Calculated properties

At the r²SCAN with HSE06 band edges level, a missing S atom (VS) in MgBeS2 (I-42d) (growth conditions giving the lowest defect formation energy) shows an E_form at the VBM (q = +2) of -2.24 eV, an E_form at the VBM (q = +1) of -0.13 eV, an E_form at the VBM (q = 0) of 2.37 eV, an E_form at the VBM (q = -1) of 6.77 eV and an E_form at the VBM (q = -2) of 11.24 eV.
According to r²SCAN with HSE06 band edges, Bi on the Ca site (Bi_Ca) in Ca2BiVO6 (Cmc2_1) (growth conditions giving the lowest defect formation energy) has an E_form at the VBM (q = +1) of -1.81 eV, an E_form at the VBM (q = 0) of 1.25 eV and an E_form at the VBM (q = -1) of 5.05 eV.
According to r²SCAN+rVV10 with HSE06 band edges, a F-for-O substitution (FO) in β-Tl2TeO3 (Wyckoff position 4e (0.11, 0.7, 0.34), at the chemical potential limit most favorable to the defect) has an E_form at the VBM (q = +1) of -1.27 eV and an E_form at the VBM (q = -1) of 3.18 eV.
According to r²SCAN with HSE06 band edges, a Be-for-B substitution (BeB) in NaBS2O8 (P2/c) (growth conditions giving the lowest defect formation energy) (remark: further charges may be stable) has an E_form at the VBM (q = 0) of 1.00 eV and an E_form at the VBM (q = -1) of 3.46 eV.
According to r²SCAN with HSE06 band edges, a Cl-for-O substitution (ClO) in WO3 (P-42_1m) (Wyckoff position 4e (0.24, 0.74, 0.51), at the chemical potential limit most favorable to the defect) (remark: further charges may be stable; The perfect crystal gains by a distortion that a defect or a carrier set off in another calculation, so it is probably unstable at 0 K, and these numbers are for the undistorted form) has an E_form at the VBM (q = +1) of -1.48 eV.
According to r²SCAN with HSE06 band edges, S on F's site in AgAuF4 (I4/mcm) (in the growth that favours it most) has an E_form at the VBM (q = +1) of 2.42 eV, an E_form at the VBM (q = 0) of 3.33 eV and an E_form at the VBM (q = -1) of 5.20 eV.
At the r²SCAN with HSE06 band edges level, a Eu-for-Zr substitution (EuZr) in Zr5Ti7O24 (Pc) (Wyck. 2a, frac. coords. 0.78 0.25 0.72, most defect-favoring growth limit) (remark: further charges may be stable) shows an E_form at the VBM (q = +2) of 0.07 eV, an E_form at the VBM (q = +1) of 0.89 eV, an E_form at the VBM (q = 0) of 1.72 eV, an E_form at the VBM (q = -1) of 2.64 eV and an E_form at the VBM (q = -2) of 6.26 eV.
At the r²SCAN with HSE06 band edges level, O vacancy in HfO2 (Pca21) (site 4a at 0.13 0.43 0.36, in the growth that favours it most) (remark: further charges may be stable) shows an E_form at the VBM (q = +2) of -6.46 eV, an E_form at the VBM (q = +1) of -2.88 eV and an E_form at the VBM (q = 0) of 1.23 eV.
According to r²SCAN with HSE06 band edges, interstitial H in BaPbF6 (R-3) (in the growth that favours it most) has an E_form at the VBM (q = +1) of -2.53 eV, an E_form at the VBM (q = 0) of 1.91 eV and an E_form at the VBM (q = -1) of 5.85 eV.
According to r²SCAN with HSE06 band edges, a C-for-O substitution (CO) in beta-SbO2 (C2/c) (8f site at (0.19, 0.45, 0.68), most favorable growth conditions for the defect) has an E_form at the VBM (q = +2) of 2.18 eV, an E_form at the VBM (q = +1) of 4.34 eV, an E_form at the VBM (q = 0) of 5.30 eV and an E_form at the VBM (q = -1) of 6.99 eV.
At the r²SCAN with HSE06 band edges level, a missing O atom (VO) in scheelite-type KTcO4 (growth conditions giving the lowest defect formation energy) (remark: further charges may be stable) shows an E_form at the VBM (q = +2) of -2.83 eV, an E_form at the VBM (q = +1) of -1.19 eV and an E_form at the VBM (q = 0) of 1.75 eV.
According to r²SCAN with HSE06 band edges, a Ba-for-Cs substitution (BaCs) in perovskite CsCaF3 (growth conditions giving the lowest defect formation energy) (remark: further charges may be stable) has an E_form at the VBM (q = +1) of -6.84 eV, an E_form at the VBM (q = 0) of 1.35 eV and an E_form at the VBM (q = -1) of 11.28 eV.
At the r²SCAN with HSE06 band edges level, a Nb-for-W substitution (NbW) in Sr3WN4 (Pmn2_1) (growth conditions giving the lowest defect formation energy) shows an E_form at the VBM (q = +1) of 2.17 eV and an E_form at the VBM (q = -1) of 2.48 eV.
At the r²SCAN+rVV10 with HSE06 band edges level, In on Cd's site in Cu2CdGeTe4 (I-42m) (in the growth that favours it most) shows an E_form at the VBM (q = +1) of -0.05 eV and an E_form at the VBM (q = 0) of 0.61 eV.
According to r²SCAN with HSE06 band edges, a missing B atom (VB) in Cu2B2SeS3 (C2) (growth conditions giving the lowest defect formation energy) has an E_form at the VBM (q = -2) of 4.05 eV and an E_form at the VBM (q = -3) of 5.02 eV.
According to r²SCAN with HSE06 band edges, S on the Hg site (SHg) in HgBeS2 (Pna2_1) (growth conditions giving the lowest defect formation energy) has an E_form at the VBM (q = +2) of 0.80 eV, an E_form at the VBM (q = +1) of 1.06 eV, an E_form at the VBM (q = 0) of 1.86 eV, an E_form at the VBM (q = -1) of 3.44 eV and an E_form at the VBM (q = -2) of 5.16 eV.
According to r²SCAN with HSE06 band edges, Nd on Bi's site in γ-BiB3O6 (P21/c) (in the growth that favours it most) has an E_form at the VBM (q = 0) of 0.15 eV.
According to r²SCAN with HSE06 band edges, an Al-for-Zn substitution (AlZn) in NaZnP (P4/nmm) (growth conditions giving the lowest defect formation energy) has an E_form at the VBM (q = +1) of -0.58 eV and an E_form at the VBM (q = 0) of 1.17 eV.
According to r²SCAN with HSE06 band edges, a missing N atom (VN) in InGa2N3 (Cmc2_1) (4a position, fractional coordinates 0, 0.19, 0.59, equilibrated with the crystal's decomposition phases) has an E_form at the VBM (q = +3) of -0.20 eV, an E_form at the VBM (q = +2) of 0.04 eV, an E_form at the VBM (q = +1) of 0.30 eV and an E_form at the VBM (q = 0) of 2.45 eV.
According to r²SCAN with HSE06 band edges, Li on Zn's site in ZnSe2O5 (Pbcn) (in equilibrium with the phases into which the crystal would decompose) (remark: further charges may be stable) has an E_form at the VBM (q = -1) of 1.87 eV.
According to r²SCAN with HSE06 band edges, In on the Zn site (InZn) in stannite CuZn2InS4 (growth conditions giving the lowest defect formation energy) has an E_form at the VBM (q = +1) of -0.91 eV, an E_form at the VBM (q = 0) of 1.10 eV and an E_form at the VBM (q = -1) of 3.36 eV.
At the r²SCAN with HSE06 band edges level, Cd on the Bi site (CdBi) in Ag3BiCd2O6 (C2/m) (host decomposition products as atomic reservoirs) (remark: further charges may be stable) shows an E_form at the VBM (q = 0) of 3.61 eV.
According to r²SCAN with HSE06 band edges, O vacancy in NdOCl (P4/nmm) (in the growth that favours it most) (remark: further charges may be stable) has an E_form at the VBM (q = +2) of -7.36 eV, an E_form at the VBM (q = +1) of -4.16 eV and an E_form at the VBM (q = 0) of 0.04 eV.
According to r²SCAN with HSE06 band edges, Mn at the Y position in monoclinic SrYF₅ (#15) (in the growth that favours it most) has an E_form at the VBM (q = +3) of -3.17 eV, an E_form at the VBM (q = +1) of -2.01 eV, an E_form at the VBM (q = -1) of 4.89 eV and an E_form at the VBM (q = -2) of 14.31 eV.